Computed values

crystal & space group & functional & remark & result \\
\hline
trirutile Ta$_2$VO$_6$ & - & PBE+U & - & total magnetic moment per formula unit 0.00 μB \\
CaCoAgSi$_2$ & I$\bar{4}$m2, No. 119 & LDA & - & net moment per formula unit 0.50 μB \\
L10 FeNi & P4/mmm & rSCAN & - & net moment per formula unit 3.45 μB \\
Sc$_2$GaP & Cmcm, No. 63 & r2SCAN & - & total magnetic moment per formula unit 0.00 μB \\
Hf$_5$Be$_2$P & I4/mcm, No. 140 & r2SCAN & - & magnetic moment per formula unit 3.99 μB \\
Rb$_3$AsS$_4$ & Pnma, No. 62 & r2SCAN & - & magnetic moment per formula unit 0.00 μB \\
YZn$_2$SbO$_6$ & R3, No. 146 & HSE06 & - & total spin moment 0.00 μB/formula unit \\
CoFe & Cmmm, No. 65 & WC & - & total spin moment 4.26 μB/formula unit \\
FeRuGa & P21/m & PBEsol & another spin order may be lower & net moment 2.13 μB/formula unit \\
Tl$_3$VSe$_2$S$_2$ & Fmm2, No. 42 & r2SCAN+rVV10 & - & total magnetic moment 0.00 μB/formula unit \\
MnAs$_2$ & I4/mcm, No. 140 & r2SCAN & - & magnetic moment 2.00 μB/formula unit \\
Mn$_2$Fe$_3$Ga$_3$ & Pmmm, No. 47 & OFR2 & - & net magnetic moment 11.96 μB per formula unit \\